Q: What does PET-OMat-S (machine-learned potential) give for Ca4NiCo3 (space group Pmm2)?
A: The bulk modulus K is 42 GPa.

Q: What does DFT-r2SCAN give for Fe as a dilute alloying solute in tetragonal WSi2 (remark: it replaces W)?
A: The heat of solution ΔH_sol at the solubility limit is 1.21 eV, the ΔV on adding the solute is -3.0 Å³ per solute atom and the impurity magnetic moment is 2.0 μ_B.

Q: What does DFT-r2SCAN give for Ti5Si (space group Cmmm, orthorhombic)?
A: The resistivity–mean free path product along the worst axis is 33.8 ×10⁻¹⁶ Ω m².

Task: estimate the DFT-r2SCAN result for GdIrSi3 (space group I4mm, tetragonal).
Answer: relative change in magnetic moment per unit volumetric strain, (dM/M)/(dV/V) 0.00 and bulk modulus 136 GPa

Q: What does MS0 give for In4Al2P3SbAs2 (space group R3) (remark: doubtful: it includes the strain energy of another functional's geometry)?
A: The ΔH_mix relative to In4Al2P3As3 (R3) and In4Al2P3Sb3 (R3) is 5.948 meV atom⁻¹.

Q: What does DFT-PBEsol give for C replacing B in AlB2-type ScB2 (1 out of 16)?
A: The substitution energy is 0.41 eV.

Q: What does DFT-r2SCAN give for SrLaHf2N4 (space group R-3m, rhombohedral)?
A: The density is 9.29 g/cc, the atomization energy per atom is 6.39 eV/atom and the DOS at EF is 0.142 per eV per atom.

Q: What does DFT-HSE06 give for Li replacing Ca in grossite CaAl4O7?
A: The (0/-) charge transition level above the VBM is 0.72 eV and the (0/-) charge transition level below the CBM is 5.11 eV.

Task: estimate the DD-RSH-CAM result for interstitial K in KLaS2 (space group R-3m).
Answer: (+/0) charge transition level above the VBM 4.15 eV and (+/0) charge transition level below the CBM 0.07 eV

Task: estimate the HSE06+SOC result for GeSe2 (space group Ibam).
Answer: undoped electrical conductivity over relaxation time at 900 K 0.00012 ×10¹⁸ per Ω m s

Task: estimate the DFT-PBEsol result for Cd3PbSeTe3 (space group P3m1).
Answer: average volume per atom 35.1 A^3/atom

Q: What does DFT-r2SCAN give for Li3FeH7 (space group Cm, monoclinic)?
A: The Eg (r2SCAN, no SOC) is 2.57 eV.